Simulation summary

According to HSE06, La4O4Se3 (space group Amm2) has a net magnetization of 0.00 μ_B/atom.
At the r2SCAN+rVV10 level, La5GeBi2 (space group Pbam) shows a (ρλ)_max (worst transport axis) of 62.5 ×10⁻¹⁶ Ω m².
According to HSE06, Ti2Rh (space group I4/mmm) (+1% biaxial strain in the (100) plane, other dimensions held) has a density of states N(E) averaged over approximately EF ± 0.2 eV of 0.337 states/eV per atom, an average electron speed at the Fermi level of 5.309 10⁵ m/s, a total energy per atom referenced to zero strain of 3.952 meV/atom and an average of the two in-plane principal stresses (tension taken as positive) of 4.118 GPa.
At the r2SCAN+rVV10 with HSE06 band edges level, a zinc chromite (100)/zinc gallate (100) heterostructure shows a valence band offset (ZnCr2O4 relative to ZnGa2O4) of 1.29 eV and a conduction band offset (ZnCr2O4 relative to ZnGa2O4) of 1.13 eV.
According to r2SCAN, Ba5Ag2 (100) (space group C2/c) (top layer a half layer of Ba, then Ba and Ag) has an outward displacement of the outermost Ba atoms relative to the slab centre of -0.19 angstrom.
According to r2SCAN+rVV10, SrPt2As2 (001) (space group P21/c) has a work function Φ of 4.00 eV.
At the PBEsol+DMFT level, MoSn2S2Se4 (space group P3m1) shows a calculated energy band gap of 0.00 eV.
According to HSE06, a neutral N interstitial in In6GaAlN8 (space group Pm) (32-atom cell) has a calculated widest gap in the density of states around EF of 0.528 eV, a calculated highest occupied to lowest unoccupied eigenvalue gap of 0.528 eV, a net μ_spin per cell of 1 μ_B and a largest local spin magnetic moment μ_spin of 0.408 μ_B.